Calculated properties

1. La3Rh2Pt [R-3]: DFT-r2SCAN net magnetic moment per formula unit 0.00 μB
2. arsenopyrite-type cobalt diantimonide: DFT-r2SCAN magnetic moment 0.00 μB/formula unit
3. C6H23N3NiO7Te [P-1, No. 2]: DFT-HSE06 (remark: another spin order may be lower) magnetic moment 2.00 μB/formula unit
4. antifluorite potassium hexachlororhenate [Fm-3m, No. 225]: DFT-r2SCAN (remark: not the ground state) total magnetic moment 3.00 μB/formula unit
5. Sn2IrTh6 [P-62m, No. 189]: DFT-r2SCAN total spin moment per formula unit 0.00 μB
6. AuMgLiC4 [C2, No. 5]: DFT-r2SCAN magnetic moment 0.00 μB/formula unit
7. OsCdP8 [P-1]: DFT-PBE net magnetic moment per formula unit 0.00 μB
8. Ga4Sc2O9 [C2/m, No. 12]: DFT-HSE06 magnetic moment 0.00 μB per formula unit
9. PdIBr [Pmn21, No. 31]: HSEsol total magnetic moment per formula unit 0.00 μB
10. Na2ScMnSe4 [P2/m]: r2SCAN+rVV10 total spin moment 4.00 μB per formula unit
11. Al3CoW4 [Cm, No. 8]: DFT-PBEsol (remark: another spin order may be lower) net magnetic moment 0.77 μB/formula unit
12. Zn2CdTe3 [Cc, No. 9]: DFT-HSE06 magnetic moment 0.00 μB per formula unit
13. Mg2Ni9Ge8 [P-31m]: DFT-r2SCAN magnetic moment 0.00 μB per formula unit
14. Ge2SeS [Pmc21, No. 26]: r2SCAN+rVV10 total magnetic moment 0.00 μB per formula unit
15. NaRbSiO3 [Pc, No. 7]: DFT-r2SCAN net magnetic moment per formula unit 0.00 μB
16. Pd6PtCr [P4/mmm, No. 123]: MS-B86bl (remark: other calculations of this phase find no net moment) net moment per formula unit 2.28 μB